Simulation summary

PtNa₂RbF₈ [#10]; r²SCAN; net magnetic moment: 0.00 μB/formula unit
BeCdGe₂N₄ [#82]; r²SCAN; net magnetic moment: 0.00 μB/formula unit
Ni₉Fe [#187]; revPBE (remark: another spin order may be lower); net magnetic moment: 8.68 μB/formula unit
TlPbSe2 [I-42m]; r²SCAN; net magnetic moment: 0.00 μB/formula unit
Sn₂CaO₃ [#54]; r²SCAN+rVV10; net magnetic moment: 0.00 μB/formula unit
KBa2SbO [P4/mmm]; r²SCAN+rVV10; net magnetic moment: 0.00 μB/formula unit
Al₉Mn₂ [#12]; r²SCAN; net magnetic moment: 0.00 μB/formula unit
Ti₇Sc₈N₁₄ [#166]; r²SCAN; net magnetic moment: 0.00 μB/formula unit
ScBi₃S₆ [#11]; HSE06; net magnetic moment: 0.00 μB/formula unit
Al₂Co₃Si [#123]; PBEsol; net magnetic moment: 1.12 μB/formula unit
CoAs₂O₆ [#162]; PBEsol+SOC (remark: not the ground state); net magnetic moment: 3.00 μB/formula unit
NiCl [Fm-3m]; LDA; net magnetic moment: 0.00 μB/formula unit
MgCa₂Te₃ [#10]; r²SCAN+rVV10; net magnetic moment: 0.00 μB/formula unit
Fe₂V₄C [#227]; PBE; net magnetic moment: 0.00 μB/formula unit
lithium iodide [#194]; r²SCAN+rVV10; net magnetic moment: 0.00 μB/formula unit
Pb24O23Te [Amm2]; HSE06+D3; net magnetic moment: 0.00 μB/formula unit
VRuO₂F₆ [#7]; r²SCAN+U; net magnetic moment: 0.00 μB/formula unit
Co2Pt [C2/m]; r²SCAN; net magnetic moment: 4.33 μB/formula unit
Zr2Be17 [R-3m]; r²SCAN; net magnetic moment: 0.00 μB/formula unit
BeLiB₃N₄ [#160]; PBE; net magnetic moment: 0.00 μB/formula unit
SnLu₂S₅ [#44]; r²SCAN; net magnetic moment: 0.00 μB/formula unit
CrMoY₂O₇ [#74]; r²SCAN (remark: another spin order may be lower); net magnetic moment: 4.00 μB/formula unit
HgCs₂SbI₆ [#225]; r²SCAN; net magnetic moment: 0.00 μB/formula unit
MnLiNaI₂Br₂ [#5]; PBEsol (remark: another spin order may be lower); net magnetic moment: 5.00 μB/formula unit